Calculated properties

[r2SCAN+rVV10] La4As3P (Cmmm): compression modulus = 73 GPa
[r2SCAN] YNi₂Ge₃ (I4/mmm): compression modulus = 122 GPa
[r2SCAN] SrMgZn₂In₂ (P3̄m1): compression modulus = 47 GPa
[r2SCAN] Ca₂Pd₆Sb (C2/m): compression modulus = 107 GPa
[r2SCAN] ordered Ta₂.₅Nb₀.₅C₂ (C2/m): compression modulus = 273 GPa
[r2SCAN] ordered Cd₀.₁₂₅Zn₀.₈₇₅Se (F4̄3m): compression modulus = 63 GPa
[PET-MAD-S 1.6 (machine-learned potential)] Sn₂Cd₄SeTe₅ (P3m1): compression modulus = 48 GPa
[r2SCAN] Zr₂TcRu (Fm3̄m): compression modulus = 190 GPa
[HSE06] Sc₂IrPt₃ (R3̄m): compression modulus = 207 GPa
[r2SCAN+rVV10] ordered Ba₀.₂₅Ca₀.₇₅Se (P4/mmm): compression modulus = 48 GPa
[r2SCAN] Ca₂BeN₂ (C2/m): compression modulus = 71 GPa
[r2SCAN] Ca₃Au₄Zn₂ (C2/m): compression modulus = 65 GPa
[r2SCAN] NiPd₅Zn₆ (Cmmm): compression modulus = 162 GPa
[PBEsol] V₃SnGe₅ (C2): compression modulus = 140 GPa
[r2SCAN+rVV10] C₁₀H₈Br₂N₂Pb (C2/c): compression modulus = 12 GPa
[PBEsol] Ba₄Cd₂BiAs₃ (Cm): compression modulus = 37 GPa
[r2SCAN] Mg3WO6 (R-3): compression modulus = 146 GPa
[r2SCAN] Ti2Sn (P63/mmc): compression modulus = 122 GPa
[r2SCAN] YTaCo₂Sb₂ (Pmn2₁): compression modulus = 126 GPa
[r2SCAN] CuCd₂GaS₄ (I4̄2m): compression modulus = 70 GPa
[r2SCAN] YAl₁₂ (Fm3̄m): compression modulus = 55 GPa
[r2SCAN] Mn₂VTe₄ (C2/m): compression modulus = 53 GPa
[r2SCAN] Lu₂ZrO₅ (C2/m): compression modulus = 163 GPa
[r2SCAN] Li₂Pt₃ (P6₃/mmc): compression modulus = 146 GPa
[r2SCAN] NiPd3S (R-3c): compression modulus = 168 GPa
[r2SCAN] perovskite LuGaO3 (Pnma): compression modulus = 208 GPa
[PBEsol] La2ZnPtO6 (R-3): compression modulus = 170 GPa
[r2SCAN] Ti4CN3 (Pm-3m): compression modulus = 290 GPa
[r2SCAN] lead orthosilicate (P1̄): compression modulus = 49 GPa
[r2SCAN] ordered CaSe₀.₂₅S₀.₇₅ (P2/c): compression modulus = 59 GPa
[r2SCAN] Mn₂CoInC (P4/mmm): compression modulus = 149 GPa
[r2SCAN] SrPdIn (P6̄2m): compression modulus = 58 GPa